According to PET-OMAD-S (machine-learned potential), Ti2PdSb3 (space group P-4m2, tetragonal) has a cell volume V of 118.0 Å³, a number of atoms in the cell of 6 and a volume per atom of 19.66 Å³.
According to HSEsol, Sc4RuNi2Zn (space group R-3m, rhombohedral) has a volume of the unit cell (hexagonal axes, Z = 3) of 387.0 Å³.
According to MACE-MPA-0 (machine-learned potential), VWCN (space group Pmm2, orthorhombic) has a cell volume V (4 atoms) of 38.44 Å³.
At the SevenNet-l3i5 (machine-learned potential) level, LiBeAs (space group P4/nmm, tetragonal) shows a cell volume (6 atoms) of 87.27 Å³.